{"compound": "Ba2CuAl", "space_group": "Amm2", "method": "r2SCAN meta-GGA", "partial DOS of Ba 5d states at E_F per eV and Ba atom": 0.79, "partial DOS of Cu 3d states at E_F per eV and Cu atom": 0.080, "partial DOS of Al 3p states at E_F per eV and Al atom": 0.74}
{"compound": "orthorhombic KZn4(PO4)3", "space_group": "Pccn", "method": "r2SCAN meta-GGA", "electron band mass [m0]": 0.50}
{"compound": "hexagonal YTa3Se6", "space_group": "P6322", "method": "r2SCAN meta-GGA", "ab-plane hole mass [m0]": 0.63, "m*_h,∥c [m0]": 0.41}
{"compound": "tetragonal V2CrSi", "space_group": "P42/mmc", "method": "r2SCAN meta-GGA", "ρλ figure of merit along the worst transport axis [×10⁻¹⁶ Ω m²]": 25.1}
{"compound": "rock-salt cesium fluoride(110) surface", "system": "terminated by CsF over CsF, from the bulk band edges", "method": "HSE06 hybrid DFT", "conduction band minimum below the vacuum level [eV]": -0.47}
{"compound": "triclinic C13H9Fe2NO6S", "space_group": "P-1", "method": "r²SCAN+rVV10", "energy above hull (E_hull) [meV/atom]": 296, "cohesive energy [eV atom⁻¹]": 5.22, "ρ [g/cm3]": 1.91}
{"compound": "Ca2PdCuSb2", "space_group": "P-6m2", "method": "r2SCAN meta-GGA", "imaginary part of the interband dielectric function at 3 eV": 10, "imaginary part of the interband dielectric function at 5 eV": 7.0}
{"compound": "MgTi2O5(001) (Cmcm) on an AgCu2PS4(010) (Pmn21) substrate", "method": "r²SCAN+rVV10", "work of separation W_sep [J/m^2]": 0.41, "shortest interfacial contact distance [Å]": 1.95, "dipole potential step across the interface [eV]": -0.64}